Calculated properties

| Crystal | Symmetry | Case | Method | Remark | Result |
|---|---|---|---|---|---|
| GdISi | P-3m1 | - | r2SCAN+rVV10 | - | Im ε_inter at ħω = 3 eV 5.9; Im ε_inter at ħω = 5 eV 5.9 |
| Pn-3m SiC2N4(100) on I4/mmm Ba3In2O6(001) | - | - | r2SCAN+rVV10 | - | shortest nearest-neighbour distance across the interface 1.61 Å |
| BaAu | Pnma | - | DFT (r2SCAN) | - | Tc with μ* = 0.10 0.14 K; Tc with μ* = 0.16 0.00 K |
| CsO8SbV2 | P21/c | - | DFT (r2SCAN) | - | bulk modulus B 26 GPa |
| intermetallic UFe8Al4 | I4/mmm | - | DFT (r2SCAN) | - | D(E_F) 0.58 per eV per atom |
| behoite (BeH2O2) | - | substitutional arsenic impurity at the oxygen site (site 2 of 2), substituted fraction x = 1/16 | DFT (r2SCAN) | doubtful: the cell isn't fully relaxed | net spin magnetic moment per cell 1 Bohr magnetons; largest single-site spin moment (m_max) 0.093 Bohr magnetons |
| potassium copper zirconium fluoride (KCuZrF7) | Cmcm | - | DFT (r2SCAN) | - | conduction-band effective mass 10.00 m_0 |
| Cu2SnS3 | Cc | Sb on Sn's site, in the growth that favours it most | r2SCAN with HSE06 band edges | further charges may be stable | midgap formation energy 1.16 eV |
| ordered In0.5Al0.5N | I-42d | - | DFT (r2SCAN) | signs depend on the cell's orientation | electronic term of the EO tensor element r41 -0.18 pm/V; electronic term of the EO tensor element r63 -0.18 pm/V |
| yttrium zinc selenide (Y4ZnSe2) | C2/m | - | r2SCAN+rVV10 | - | D(E_F) 0.60 per eV per atom |
| cesium dysprosium hafnium sulfide (Cs3Dy3HfS8) | R-3m | - | r2SCAN+rVV10 shifted to the HSE06 gap | - | real part of the refractive index at 589 nm with the electric field perpendicular to c 2.36; c-axis refractive index at 589 nm 2.23 |
| KOsAlH6 | P312 | - | DFT (PBEsol) | - | mean atomic volume 11.4 Å³ per atom |
| lanthanum magnesium palladium germanide (La2MgPd3Ge4) | P-4m2 | - | DFT (r2SCAN) | - | Im ε_inter at ħω = 3 eV 11; Im ε_inter at ħω = 5 eV 7.1 |
| C3H6IN3S2 | C2/c | - | DFT (r2SCAN) | - | r2SCAN gap without SOC 2.72 eV |
| KSn2VBr8 | P-1 | - | r2SCAN+U+rVV10 | - | magnetic moment 0.00 μB/atom |
| manganese cobalt platinum nitride (MnCo2PtN) | P4/mmm | - | DFT (r2SCAN) | - | d_NN(Co–N) 1.89 Å; d_NN(Mn–N) 1.99 Å; d_NN(Mn–Pt) 2.67 Å |
| calcium palladium gallium silicide (Ca2Pd3GaSi4) | P-4m2 | (001) surface, terminated by Pd over 2 Si and, on the other side, terminated by Ca over Si | DFT (r2SCAN) | - | mean surface energy γ 1.34 J/m²; mean tensile surface stress τ (in-plane average) 1.4 N/m |
| AsLaP4 | P21/m | - | DFT (r2SCAN) | - | elastic tensor component C11 82.7 GPa; elastic tensor component C12 41.2 GPa; elastic tensor component C13 39.8 GPa; elastic tensor component C22 140 GPa; elastic tensor component C23 45.9 GPa; elastic tensor component C33 112 GPa |
| strontium silver fluoride (Sr2AgF6) | Cmce | - | DFT (r2SCAN) | - | F_vib including zero-point energy at 50 K 40 meV atom⁻¹; F_vib including zero-point energy at 100 K 37 meV atom⁻¹; F_vib including zero-point energy at 200 K 22 meV atom⁻¹; F_vib including zero-point energy at 298 K -3 meV atom⁻¹; F_vib including zero-point energy at 600 K -121 meV atom⁻¹; F_vib including zero-point energy at 1000 K -336 meV atom⁻¹ |
| intermetallic La2Zn3 | Fdd2 | - | DFT (r2SCAN) | - | avg. Bader vol. (La) 25.9 Å³; avg. Bader vol. (Zn) 22.4 Å³ |
| C5Fe2SbTi5 | P4/mmm | - | DFT (PBEsol) | - | magnetic moment 0.00 μB/atom |
| Cd2GeO10Si3 | P-1 | - | DFT (r2SCAN) | - | static k value 10.7 |
| iron palladium bromide (FePdBr6) | C2/m | - | r2SCAN+U+rVV10 | - | hole eff. mass (6° from [10−1]) 0.28 m_0; hole eff. mass (5° from [101]) 0.93 m_0; effective hole mass parallel to b 14 m_0 |
| N2TeTh2 | I4/mmm | - | DFT (r2SCAN) | - | Te 5s electron count per atom (filled states) 1.7; Te 5s-band center vs. VBM (occupied states) -10.23 eV; Te 5p electron count per atom (filled states) 4.6; Te 5p-band center vs. VBM (occupied states) -1.78 eV |